Simulation summary

When Na15U2P3 (space group R-3m) is calculated with r2SCAN, the unit cell volume (hexagonal axes, Z = 3) is 2135 Å³.
We ran SCAN+rVV10 on BaPtO3 (space group P6_3mc) and found that its cell volume V (Z = 2) is 153.2 Å³ and its volume per atom is 15.32 Å³.
We ran revPBE+D3 on Ti2CS MAX phase and found that its unit cell volume (8 atoms) is 94.56 Å³.
When La5Co2Pt (space group I4/mcm) is calculated with r2SCAN, the conventional cell volume (32 atoms) is 813.8 Å³.
We ran TM on ReNiB2 (space group Amm2) and found that its unit cell volume is 71.97 Å³ and its number of atoms in the cell is 8.
We ran PET-OMat-S (machine-learned potential) on YSc4InN6 (space group Cm) and found that its cell volume V is 295.8 Å³ and its number of formula units Z is 2.
When Pt2Pd3Ge2V3 (space group P3m1) is calculated with PET-OMat-S (machine-learned potential), the volume of the conventional unit cell is 172.8 Å³ and the number of formula units Z is 1.
When LiNd3CuSn(SO4)4(TeO3)4 (space group P1) is calculated with r²SCAN+U, the volume of the conventional unit cell (42 atoms) is 577.5 Å³ and the volume per atom is 13.75 Å³.
We ran r2SCAN on TaSiC2 (space group P6_3mc) and found that its volume of the conventional unit cell (8 atoms) is 98.30 Å³ and its volume per atom is 12.29 Å³.
When MgSc4PtCu2 (space group R-3m) is calculated with r2SCAN, the volume of the unit cell (hexagonal axes, Z = 3) is 444.6 Å³.
We ran vdW-DF-cx on BAl3Sb2As2 (space group Cmm2) and found that its unit cell volume (Z = 2) is 381.0 Å³ and its volume per atom is 23.81 Å³.
We ran MACE-MPA-0 (machine-learned potential) on TiVC2 (space group P4/mmm) and found that its volume of the conventional unit cell is 37.94 Å³ and its number of formula units Z is 1.
When Ta3MoO6 (space group R3) is calculated with r2SCAN, the volume of the unit cell (hexagonal axes) is 339.7 Å³ and the number of formula units Z is 3.
We ran GAM on HgIn4Sb4Se (space group R3m) and found that its cell volume (hexagonal axes) is 1127 Å³ and its number of atoms in the cell is 30.
We ran vdW-DF3-opt2 on BaZn2GeAs (space group I4mm) and found that its cell volume (10 atoms) is 221.6 Å³.
When InAl2Sb2As (space group P3m1) is calculated with r2SCAN, the volume of the conventional unit cell (6 atoms) is 173.9 Å³ and the volume per atom is 28.98 Å³.